DFT (r2SCAN) run on tetragonal Co2FeMnY2Si4 (space group #115) finished: stabilisation energy of spiral magnetic order with respect to the lowest-energy collinear order = 0.0 meV per magnetic atom, spin-spiral rotation angle per unit length = 0 ° per nm, canting angle from collinear alignment of the spin spiral's closest spins that rotate relative to each other = 0.00 degrees